Computed values

[r²SCAN+U] CsPu3F9 (space group P-6m2): number of electrons in occupied 5p states per Cs atom = 5.9, occupied Cs 5p band center relative to the valence band maximum = -9.89 eV, number of electrons in occupied 6d states per Pu atom = 1.0, occupied Pu 6d band center relative to the valence band maximum = -6.32 eV, number of electrons in occupied 5f states per Pu atom = 5.2, occupied Pu 5f band center relative to the valence band maximum = -1.33 eV
[DFT-r2SCAN] Bi2ZnTiO6 (space group Amm2): number of electrons in occupied 3d states per Ti atom = 2.0, occupied Ti 3d band center relative to the valence band maximum = -2.78 eV, number of electrons in occupied 2p states per O atom = 5.0, occupied O 2p band center relative to the valence band maximum = -2.27 eV
[DFT-r2SCAN] Sc10B2Cl15 (space group P-1): number of electrons in occupied 3d states per Sc atom = 1.7, centre of gravity of the occupied Sc 3d states with respect to the Fermi energy = -3.04 eV, number of electrons in occupied 2p states per B atom = 2.8, centre of gravity of the occupied B 2p states with respect to the Fermi energy = -1.90 eV, number of electrons in occupied 3p states per Cl atom = 5.5, centre of gravity of the occupied Cl 3p states with respect to the Fermi energy = -5.90 eV
[DFT-r2SCAN] RuPd3In4 (space group P4/mmm): number of electrons in occupied 4d states per Ru atom = 7.6, centre of gravity of the occupied Ru 4d states with respect to the Fermi energy = -1.81 eV, number of electrons in occupied 4d states per Pd atom = 9.4, centre of gravity of the occupied Pd 4d states with respect to the Fermi energy = -3.34 eV, number of electrons in occupied 5s states per In atom = 1.0, centre of gravity of the occupied In 5s states with respect to the Fermi energy = -6.80 eV